MACE-MPA-0 (machine-learned potential) gives Cs₂Rb₂TeSSe₄ [Cm, No. 8] a volume of the conventional unit cell (20 atoms) of 793.5 Å³. GGA-PBE gives SiC (silicon carbide) [R3̄m, No. 166] a unit-cell volume (hexagonal axes, 12 atoms) of 133.1 Å³ and a volume per atom of 11.09 Å³. MACE-MPA-0 (machine-learned potential) predicts that Rb₆OTe₂ [Fm3̄m, No. 225] has a volume of the unit cell (36 atoms) of 1426 Å³. GGA-PBEsol predicts that zinc-blende BP [F-43m] has a unit cell volume (8 atoms) of 92.21 Å³ and a volume per atom of 11.53 Å³. HSE06+D3(BJ) gives TiNBr (titanium nitride bromide) [R3̄m, No. 166] a unit cell volume (hexagonal axes, 18 atoms) of 276.8 Å³ and a volume per atom of 15.38 Å³. optB88-vdW predicts that AgCu₂Al [R3m, No. 160] has a unit-cell volume (hexagonal axes) of 343.1 Å³ and a number of atoms in the cell of 24. r2SCAN meta-GGA predicts that Y₂GaH₂ [P3̄m1, No. 164] has a volume of the unit cell of 86.25 Å³ and a number of formula units Z of 1. r2SCAN+rVV10 gives TaCoNiCu [Pmmm] a volume of the unit cell (Z = 1) of 48.73 Å³. GGA-PBE predicts that Li₄C₂SO₅ [C2, No. 5] has a cell volume V of 272.1 Å³ and a number of formula units Z of 2. PET-OMat-S (machine-learned potential) predicts that PbSi₄C₅ [I4̄m2, No. 119] has a cell volume V of 236.8 Å³ and a number of atoms in the cell of 20. PET-OMAD-S (machine-learned potential) predicts that NbMo [R-3m] has a volume of the conventional unit cell (hexagonal axes) of 100.9 Å³ and a number of formula units Z of 3. r2SCAN meta-GGA gives Y₂GeS [R3̄m, No. 166] a unit cell volume (hexagonal axes, Z = 3) of 283.5 Å³.